crystal  space group  system  theory  remark  result
amorphous Zr18.18Al18.18O63.64  -  substitutional Rh impurity at the Al site (RhAl), mean over sites  HSE  this method missed its lab check; a learned potential made the glass  vertical (Franck–Condon) +1 → 0 transition level above the VBM 2.59 eV; energy separation from the vertical +1 → 0 level up to the conduction band edge 2.69 eV; vertical (Franck–Condon) 0 → +1 transition level above the VBM 0.53 eV; energy separation from the vertical 0 → +1 level up to the conduction band edge 4.75 eV; vertical (Franck–Condon) 0 → -1 transition level above the VBM 4.37 eV; energy separation from the vertical 0 → -1 level up to the conduction band edge 0.90 eV
TlBi2O4Br  P4/mmm  -  r²SCAN  -  Tl 6s orbital occupancy per atom 0.8; normalized first moment of the occupied Tl 6s projected density of states about the VBM -5.49 eV; Tl 6p orbital occupancy per atom 0.7; normalized first moment of the occupied Tl 6p projected density of states about the VBM -3.30 eV; Bi 6s orbital occupancy per atom 1.7; normalized first moment of the occupied Bi 6s projected density of states about the VBM -8.46 eV
La7BiO12 (11-20) surface  P3m1, trigonal  -  r²SCAN+rVV10  a learned potential puts a cut that couldn't be used 0.33 J/m² lower  surface electron affinity (semilocal DFT) 0.51 eV; E_vac − E_VBM (semilocal DFT) 4.04 eV
AuAlSe2  Ibam, orthorhombic  substitutional Ni impurity at the Al site (NiAl)  HSE  further charges may be stable  (1-/2-) CTL above the VBM 1.91 eV; (1-/2-) CTL below the CBM 0.13 eV